Computed values

When MgPd6As (space group P4/mmm) is calculated with r2SCAN meta-GGA, the plasma frequency is 4.12 eV, the rms Fermi velocity is 3.87 ×10⁵ m/s, the resistivity times mean free path is 13.5 ×10⁻¹⁶ Ω m², the lowest plasma frequency is 3.98 eV, the highest plasma frequency is 4.37 eV and the resistivity times mean free path along best axis is 12.3 ×10⁻¹⁶ Ω m². We ran r2SCAN+rVV10 on triclinic C14H32Gd2O28 (space group P-1, No. 2) and found that its gap slope with pressure is 12.2 meV/GPa, its calculated gap slope with log volume is -0.40 eV, its calculated least direct gap slope with log volume is -0.88 eV, its log moment slope with log volume is 0.00 and its hydrostatic bulk modulus is 32.6 GPa. When orthorhombic BaLaCuSi3 (space group Fmmm, No. 69) is calculated with r2SCAN meta-GGA, the interband ε2 (0.5 eV) is 20, the interband ε2 (0.75 eV) is 16, the interband ε2 (1 eV) is 16, the interband ε2 (1.25 eV) is 15, the interband ε2 (1.5 eV) is 14 and the interband ε2 (2 eV) is 15. When cubic MoMnFeZn (space group F-43m, No. 216) (-4.5% biaxial strain in the (001) plane, other dimensions held) is calculated with DFT (PBEsol), the orbital moment of the most magnetic element is 0.015 μB, the energy relative to the unstrained cell is 90.80 meV/atom and the mean in-plane stress, positive in tension is -29.46 GPa. When orthorhombic Cd2ZnTe2Se (space group Cmc2_1, No. 36) is calculated with r2SCAN+rVV10 and r2SCAN, the elastic constant (C11) is 74.3 GPa, the elastic constant (C12) is 41.4 GPa, the elastic constant (C13) is 32.8 GPa, the elastic constant (C22) is 73.1 GPa, the elastic constant (C23) is 32.0 GPa and the elastic constant (C33) is 85.6 GPa. When trigonal WMo3S6Te2 (space group P3m1, No. 156) (+2.4% biaxial strain in the (0001) plane, other dimensions held) is calculated with HSE06 hybrid DFT, the calculated band gap is 0.48 eV. When monoclinic NaNiO2 (at 600 K) is calculated with r2SCAN+U, the median free path (heat carriers) is 7.1 nm, the median speed (heat carriers) is 3.7 km/s and the median lifetime (heat carriers) is 1.8 ps. We ran r2SCAN meta-GGA on monoclinic TlIn5S7 (space group P2_1/m, No. 11) and found that its mean Bader basin volume (Tl) is 28.2 Å³, its mean Bader basin volume (In) is 17.6 Å³ and its mean Bader basin volume (S) is 27.3 Å³. We ran PET-OMAD-S (machine-learned potential) on MgZr6Sn (space group P-6m2) and found that its elastic constant C44 is 40.61 GPa, its Poisson's ratio (Hill average) is 0.315, its longitudinal speed of sound in a polycrystal is 4.644 km/s, its transverse speed of sound in a polycrystal is 2.411 km/s and its elastic Debye temperature is 288.6 K. We ran r2SCAN meta-GGA on double perovskite Sr2CuTeO6 and found that its net moment is 0.00 μB per atom. When monoclinic BaAl4O7 (space group C2/c, No. 15) is calculated with r2SCAN meta-GGA, the energy of formation is -3.31 eV per atom. When monoclinic C2H9N11O8 (space group C2/c, No. 15) (at 0.5 GPa) is calculated with r2SCAN+rVV10, the calculated band gap is 3.21 eV. When Si replacing Ga (SiGa) in monoclinic Na8Ga2O7 (space group P2_1/c, No. 14) (site 4e at 0.41 0.2 0.23, in the growth that favours it most) is calculated with r2SCAN with HSE06 band edges, the formation energy with Fermi level at valence band top (charge +1) is -2.71 eV, the formation energy with Fermi level at valence band top (charge 0) is 1.19 eV and the formation energy with Fermi level at valence band top (charge -1) is 5.94 eV. We ran r2SCAN+rVV10 with HSE06 band edges on the HgCdTe2(112) [P-4m2] [zincblende (110)]/Si(110) [Fd-3m] interface, fit 2 and found that its valence offset (film less substrate) is -0.428 eV and its conduction offset (film less substrate) is -1.11 eV. We ran MACE-MPA-0 (machine-learned potential) on orthorhombic Co4PdFe (space group Pmm2, No. 25) and found that its bulk modulus is 168 GPa. When AsPTe3 (space group Cm) is calculated with mBEEF (remark: doubtful: it includes the strain energy of another functional's geometry), the energy of formation is 0.13 eV per atom. When Cl on O's site in corundum-type Mg4Ta2O9 (space group P-3c1) (site 12g at 0.03 0.35 0.92) is calculated with r2SCAN with HSE06 band edges, the unpaired electrons (charge +1) is 0.00, the unpaired electrons (charge 0) is 1 and the unpaired electrons (charge -1) is 0.00. When tetragonal BaAu2B2 (space group I4/mmm, No. 139) is calculated with DFT (PBEsol), the energy of formation is 0.24 eV per atom. We ran r2SCAN meta-GGA on AgAu4 (space group C2/m) and found that its calculated band gap with spin-orbit coupling is 0.00 eV. We ran r2SCAN with HSE06 band edges on interstitial H in Pb6B10O21 (space group P-1) (in the growth that favours it most) and found that its formation energy with Fermi level at valence band top (charge +1) is -1.23 eV and its formation energy with Fermi level at valence band top (charge -1) is 4.48 eV. We ran r2SCAN+rVV10 on monoclinic Rb6I3Br2Cl (space group C2/m, No. 12) and found that its mean Bader basin volume (Rb) is 30.1 Å³, its mean Bader basin volume (I) is 62.4 Å³, its mean Bader basin volume (Br) is 49.4 Å³ and its mean Bader basin volume (Cl) is 42.8 Å³. When HfRhIrAl (space group I-4m2) is calculated with r2SCAN meta-GGA, the field gradient's asymmetry (Hf) is 0.00 and the field gradient's asymmetry (Rh) is 0.00. When tetragonal MnFe5Al4 (space group P4/mmm, No. 123) is calculated with WC, the net moment is 0.38 μB per atom. When Sc7Ru2Te2 (space group Imm2) is calculated with r2SCAN meta-GGA, the elastic constant (C11) is 135 GPa, the elastic constant (C12) is 55.7 GPa, the elastic constant (C13) is 65.6 GPa, the elastic constant (C22) is 118 GPa, the elastic constant (C23) is 57.5 GPa and the elastic constant (C33) is 116 GPa. When orthorhombic BiMnAlO5 (space group Pbam, No. 55) is calculated with r2SCAN+U, the energy above hull is 15 meV/atom, the density is 6.93 g/cm³ and the formation energy with spin-orbit coupling is -2.129 eV/atom. When monoclinic Mg2Sn2Se3Te (space group Cm, No. 8) is calculated with DFT (PBEsol) (remark: doubtful), the mean electronic relative permittivity is 18.41 and the long-wavelength refractive index (mean over directions) is 4.291. We ran HSE06 hybrid DFT on triclinic Mg2FeRu3Os2Si8 (space group P-1, No. 2) and found that its calculated band gap is 0.83 eV. We ran r2SCAN meta-GGA on SrIrSn2 (space group P21/m) and found that its volume is 25.9 Å³ per atom. We ran r2SCAN meta-GGA on PuPt5 (space group F-43m) and found that its density is 19.3 g/cm³. We ran r2SCAN meta-GGA on orthorhombic Ba2Ir4Si5 (space group Cmcm, No. 63) and found that its mean Bader basin volume (Ba) is 23.5 Å³, its mean Bader basin volume (Ir) is 23.5 Å³ and its mean Bader basin volume (Si) is 13.6 Å³. We ran r2SCAN meta-GGA on tetragonal Ca2IrAu (space group P4/mmm, No. 123) and found that its resistivity times mean free path along worst axis is 21.9 ×10⁻¹⁶ Ω m². When holes in K2Cd(SeO3)2 (space group R-3m) is calculated with HSE06+SOC (remark: The holes are so heavy that they may hop rather than move in bands, which the calculation assumes), the highest power factor over relaxation time (300 K) is 11 ×10¹⁰ W/(m K² s), the highest power factor over relaxation time (600 K) is 11 ×10¹⁰ W/(m K² s) and the highest power factor over relaxation time (900 K) is 11 ×10¹⁰ W/(m K² s).